{"formula": "mercury palladium fluoride HgPdF4", "sg": "P21/c", "xc": "r2SCAN meta-GGA", "net magnetization [μB per atom]": 0.00}
{"formula": "Li3MnFe2(BO3)3", "sg": "P1", "xc": "r²SCAN+U", "net magnetization [μB per atom]": 0.00}
{"formula": "radium barium iridium oxide Ra2BaIrO6", "sg": "R-3", "xc": "r2SCAN meta-GGA", "net magnetization [μB per atom]": 0.00}
{"formula": "rubidium magnesium plutonium bromide RbMgPuBr6", "sg": "P-31c", "xc": "r²SCAN+rVV10", "net magnetization [μB per atom]": 0.56}
{"formula": "calcium yttrium selenide Ca3YSe4", "sg": "Cmmm", "xc": "r²SCAN+rVV10", "net magnetization [μB per atom]": 0.00}
{"formula": "Ba2NiWO6", "sg": "Fm-3m", "xc": "RPBE", "remark": "in its own antiferromagnetic order", "net magnetization [μB per atom]": 0.00}
{"formula": "PbTi(BO3)2", "sg": "R-3", "xc": "r²SCAN+rVV10", "net magnetization [μB per atom]": 0.00}
{"formula": "MnPo7O16", "sg": "C2", "xc": "r2SCAN meta-GGA", "net magnetization [μB per atom]": 0.00}
{"formula": "intermetallic Zr8Ir5RhMn2", "sg": "Cm", "xc": "DFT (PBEsol)", "net magnetization [μB per atom]": 0.29}
{"formula": "Au2TeS2", "sg": "C2/m", "xc": "r²SCAN+rVV10", "net magnetization [μB per atom]": 0.00}
{"formula": "Mg2Si2AsP3", "sg": "C2", "xc": "r2SCAN meta-GGA", "net magnetization [μB per atom]": 0.00}
{"formula": "actinium nitride AcN", "sg": "P63mc", "xc": "r²SCAN+rVV10", "net magnetization [μB per atom]": 0.00}
{"formula": "Li4CrNbTe2O12", "sg": "P1", "xc": "r2SCAN meta-GGA", "net magnetization [μB per atom]": 0.15}
{"formula": "sodium chromium hydride Na3CrH7", "sg": "Cm", "xc": "r2SCAN meta-GGA", "net magnetization [μB per atom]": 0.00}
{"formula": "barium palladium iridium oxide BaPdIrO6", "sg": "P312", "xc": "r2SCAN meta-GGA", "net magnetization [μB per atom]": 0.00}
{"formula": "Zr2Fe3Ni", "sg": "R-3m", "xc": "r2SCAN meta-GGA", "remark": "not the ground state", "net magnetization [μB per atom]": 0.92}
{"formula": "Fe(CO3)2", "sg": "P-3", "xc": "r²SCAN+U+rVV10", "net magnetization [μB per atom]": 0.00}
{"formula": "cerium ruthenium zinc nitride Ce3Ru2ZnN", "sg": "Fd-3m", "xc": "DFT (PBEsol)", "net magnetization [μB per atom]": 0.00}
{"formula": "CuPdO3", "sg": "Cmmm", "xc": "r²SCAN+U", "net magnetization [μB per atom]": 0.00}
{"formula": "cobalt manganese sulfide Co2MnS4", "sg": "P4122", "xc": "r2SCAN meta-GGA", "net magnetization [μB per atom]": 0.14}
{"formula": "barium hafnium titanium oxide Ba2HfTiO6", "sg": "Fm-3m", "xc": "r2SCAN meta-GGA", "net magnetization [μB per atom]": 0.00}
{"formula": "YCrWO6", "sg": "Pna21", "xc": "r²SCAN+U", "net magnetization [μB per atom]": 0.00}
{"formula": "Ca7WO7", "sg": "P4/nmm", "xc": "r2SCAN meta-GGA", "net magnetization [μB per atom]": 0.00}
{"formula": "La3ZnSn2", "sg": "Cmcm", "xc": "r²SCAN+rVV10", "net magnetization [μB per atom]": 0.23}